Calculated properties

When 6H-perovskite Ru2CdBa3O9 is calculated with r²SCAN, the unit-cell volume (30 atoms) is 436.8 Å³.
We ran r²SCAN on Ga5NiCoLa (Imm2, No. 44) and found that its unit-cell volume (Z = 2) is 269.0 Å³.
We ran vdW-DF2 on CuAu-ordered InGaP2 (P-4m2) and found that its unit-cell volume is 102.7 Å³, its number of formula units Z is 1 and its volume per atom is 25.67 Å³.
When K6Fr2Te3Se (Fmm2, No. 42) is calculated with GGA-PBEsol, the unit-cell volume is 2227 Å³, the number of formula units Z is 4 and the volume per atom is 46.40 Å³.
We ran r²SCAN on TiTa3O8 (Immm) and found that its unit-cell volume (Z = 2) is 277.0 Å³ and its volume per atom is 11.54 Å³.
When SbSeBr (P63mc) is calculated with r²SCAN+D4, the unit-cell volume (Z = 2) is 180.6 Å³ and the volume per atom is 30.11 Å³.
We ran r²SCAN on InTi2C (R-3m, No. 166) and found that its unit-cell volume (hexagonal axes, 12 atoms) is 180.4 Å³.
We ran GGA-PBEsol on ScInS2Te (Imm2) and found that its unit-cell volume is 613.9 Å³ and its number of formula units Z is 4.
We ran r²SCAN on Al4CuCaAs2 (R-3m, No. 166) and found that its unit-cell volume (hexagonal axes, 24 atoms) is 462.7 Å³.
We ran PET-OMat-S (machine-learned potential) on HfPtCuIn (F-43m) and found that its unit-cell volume is 276.4 Å³, its number of atoms in the cell is 16 and its volume per atom is 17.27 Å³.
We ran r²SCAN+rVV10 on SnCl2 (Amm2) and found that its unit-cell volume (18 atoms) is 463.9 Å³.
We ran r²SCAN on SnRh3 (Pm-3m, No. 221) and found that its unit-cell volume (Z = 1) is 60.64 Å³ and its volume per atom is 15.16 Å³.
We ran rev-vdW-DF2 on Zr2HfS6 (P-31m, No. 162) and found that its unit-cell volume is 200.1 Å³ and its number of formula units Z is 1.
When In2Al3N5 (R-3m, No. 166) is calculated with GGA-PBEsol, the unit-cell volume (hexagonal axes) is 299.8 Å³ and the number of atoms in the cell is 30.
When CuInO (Pma2, No. 28) is calculated with optB88-vdW (remark: doubtful: it relaxed to a cell whose proportions differ from the given one's by over 8%), the unit-cell volume is 207.6 Å³ and the number of atoms in the cell is 12.
We ran r²SCAN on CrNa2OCl5 (Cm, No. 8) and found that its unit-cell volume (18 atoms) is 425.4 Å³.